Calculated properties

crystal	symmetry	method	result
InS	P63/mmc	r2SCAN+rVV10	density-of-states mass of conduction electrons 0.18 m0; CB effective density of states at 300 K 2e+18 cm^-3; energy offset of the second conduction band from the first 0.78 eV; effective mass (holes) 0.43 m0; m*$_{DOS}$,h 0.90 m0; valence-band effective DOS at 300 K 2.1e+19 cm^-3
K$_3$La$_2$HoTe$_6$	C2/m	r2SCAN+rVV10	density-of-states mass of conduction electrons 1.4 m0; CB effective density of states at 300 K 4.3e+19 cm^-3; energy offset of the second conduction band from the first 0.14 eV; effective mass (holes) 0.71 m0; m*$_{DOS}$,h 1.2 m0; valence-band effective DOS at 300 K 3.4e+19 cm^-3
TlRe$_3$Se$_4$Cl$_2$	P$\bar{1}$	r2SCAN+rVV10	density-of-states mass of conduction electrons 2.9 m0; CB effective density of states at 300 K 1.3e+20 cm^-3; energy offset of the second conduction band from the first 0.46 eV; effective mass (holes) 3.8 m0; m*$_{DOS}$,h 9.0 m0; valence-band effective DOS at 300 K 6.7e+20 cm^-3
BaPu(BO$_3$)$_2$	R$\bar{3}$	r2SCAN	density-of-states mass of conduction electrons 3.6 m0; CB effective density of states at 300 K 1.7e+20 cm^-3; ΔE to next CB (same spin) 0.32 eV; spin splitting between the conduction band edges 1.28 eV; effective mass (holes) 8.5 m0; m*$_{DOS}$,h 6.8 m0
GdYCu2O2Se2	P4mm	r2SCAN	density-of-states mass of conduction electrons 0.30 m0; CB effective density of states at 300 K 4.1e+18 cm^-3; ΔE to next CB (same spin) 0.41 eV; effective mass (holes) 0.87 m0; m*$_{DOS}$,h 2.4 m0; valence-band effective DOS at 300 K 9.6e+19 cm^-3
CsGaTe$_2$	C2/c	r2SCAN+rVV10	density-of-states mass of conduction electrons 0.79 m0; CB effective density of states at 300 K 1.8e+19 cm^-3; energy offset of the second conduction band from the first 0.00 eV; effective mass (holes) 0.95 m0; m*$_{DOS}$,h 2.3 m0; valence-band effective DOS at 300 K 8.8e+19 cm^-3
MnFeF$_5$	C2/c	r2SCAN+U	density-of-states mass of conduction electrons 13 m0; CB effective density of states at 300 K 1.2e+21 cm^-3; ΔE to next CB (same spin) 0.01 eV; spin splitting between the conduction band edges 3.06 eV; effective mass (holes) 1.7 m0; m*$_{DOS}$,h 2.1 m0
Sr$_2$BiAmO$_6$	P2$_1$/c	r2SCAN	density-of-states mass of conduction electrons 4.4 m0; CB effective density of states at 300 K 2.3e+20 cm^-3; ΔE to next CB (same spin) 0.00 eV; effective mass (holes) 2.7 m0; m*$_{DOS}$,h 2.1 m0; valence-band effective DOS at 300 K 7.6e+19 cm^-3
K$_4$BaBr$_6$	Cmcm	r2SCAN+rVV10	density-of-states mass of conduction electrons 0.63 m0; CB effective density of states at 300 K 1.3e+19 cm^-3; energy offset of the second conduction band from the first 0.00 eV; effective mass (holes) 2.7 m0; m*$_{DOS}$,h 3.2 m0; valence-band effective DOS at 300 K 1.5e+20 cm^-3
C5H5ClN2	P21/c	r2SCAN+rVV10	density-of-states mass of conduction electrons 14 m0; CB effective density of states at 300 K 1.3e+21 cm^-3; energy offset of the second conduction band from the first 0.00 eV; effective mass (holes) 4.5 m0; m*$_{DOS}$,h 6.9 m0; valence-band effective DOS at 300 K 4.6e+20 cm^-3
Al$_2$TiCl$_8$	C2/c	r2SCAN+U+rVV10	density-of-states mass of conduction electrons 13 m0; CB effective density of states at 300 K 1.1e+21 cm^-3; ΔE to next CB (same spin) 0.84 eV; effective mass (holes) 35 m0; m*$_{DOS}$,h 17 m0; valence-band effective DOS at 300 K 1.7e+21 cm^-3
MgPuBr$_6$	P$\bar{3}$1m	r2SCAN+rVV10	density-of-states mass of conduction electrons 16 m0; CB effective density of states at 300 K 1.7e+21 cm^-3; ΔE to next CB (same spin) 0.32 eV; effective mass (holes) 2.9 m0; m*$_{DOS}$,h 6.3 m0; valence-band effective DOS at 300 K 4e+20 cm^-3
YCu$_3$(OH)$_6$Cl$_3$	P$\bar{3}$m1	r2SCAN	density-of-states mass of conduction electrons 10 m0; CB effective density of states at 300 K 8.1e+20 cm^-3; ΔE to next CB (same spin) 0.07 eV; m*$_{DOS}$,h 21 m0; valence-band effective DOS at 300 K 2.5e+21 cm^-3; spacing between the uppermost valence band and the next one of like spin 0.00 eV
C16H17NO3S	P-1	r2SCAN+rVV10	density-of-states mass of conduction electrons 10 m0; CB effective density of states at 300 K 8e+20 cm^-3; energy offset of the second conduction band from the first 0.00 eV; effective mass (holes) 28 m0; m*$_{DOS}$,h 12 m0; valence-band effective DOS at 300 K 1e+21 cm^-3
Na$_3$PrY$_2$Te$_6$	C2/m	r2SCAN+rVV10	density-of-states mass of conduction electrons 1.3 m0; CB effective density of states at 300 K 3.5e+19 cm^-3; energy offset of the second conduction band from the first 0.25 eV; effective mass (holes) 0.57 m0; m*$_{DOS}$,h 1.1 m0; valence-band effective DOS at 300 K 2.8e+19 cm^-3
Cr$_3$TeI$_6$Cl	P3m1	r2SCAN+U+rVV10	density-of-states mass of conduction electrons 4.4 m0; CB effective density of states at 300 K 2.3e+20 cm^-3; ΔE to next CB (same spin) 0.18 eV; effective mass (holes) 1.6 m0; m*$_{DOS}$,h 5.5 m0; valence-band effective DOS at 300 K 3.3e+20 cm^-3